Simulation summary

[PBEsol] In4N2S2Se (C2/m): cell volume = 356.3 Å³, number of atoms in the cell = 18
[r²SCAN] perovskite NdRhO3: cell volume (20 atoms) = 243.4 Å³
[RPBE] PbGa5P4 (lead gallium phosphide) (R3m): cell volume (hexagonal axes) = 702.5 Å³, number of atoms in the cell = 30, volume per atom = 23.42 Å³
[r2SCAN+U+rVV10] CdMoTeO6 (P-42_1m): cell volume = 248.9 Å³, number of formula units Z = 2
[r²SCAN] Sr6Tl2Ga9Al6Ge31 (R32): cell volume (hexagonal axes, Z = 3) = 3745 Å³, volume per atom = 23.12 Å³
[r²SCAN] Zr3Ti2Fe2Pd4Sn5 (P42/nmc): cell volume (Z = 2) = 625.0 Å³, volume per atom = 19.53 Å³
[GFN1-xTB (tight binding)] NaAg4I5 (I4/mmm): cell volume (20 atoms) = 583.4 Å³, volume per atom = 29.17 Å³
[r²SCAN] intermetallic CaPd8 (I4/mmm): cell volume = 284.6 Å³, number of formula units Z = 2
[r²SCAN] Cs2PuCl6 (cesium plutonium chloride) (P-3m1): cell volume = 298.2 Å³, number of atoms in the cell = 9, volume per atom = 33.13 Å³
[PBEsol] Ag4SO5 (I4/m): cell volume (Z = 2) = 231.6 Å³
[PBEsol] Na3WO3F3 (R3): cell volume (hexagonal axes) = 401.1 Å³, number of atoms in the cell = 30, volume per atom = 13.37 Å³
[PET-OMat-S (machine-learned potential)] CaSn2Sb (calcium tin antimonide) (P4/mmm): cell volume (4 atoms) = 110.7 Å³
[r²SCAN] Zr3Fe8Co (R3m): cell volume (hexagonal axes) = 509.0 Å³, number of formula units Z = 3
[PBE] Hf2ZrNbO8 (hafnium zirconium niobium oxide) (P-4m2): cell volume (Z = 1) = 134.2 Å³, volume per atom = 11.18 Å³
[r²SCAN] Mn3FeSn2F12 (manganese iron tin fluoride) (C2): cell volume = 536.4 Å³, number of formula units Z = 2
[r2SCAN+U] BaMnO4 (barium manganese oxide) (I4_1/a): cell volume = 373.0 Å³, number of formula units Z = 4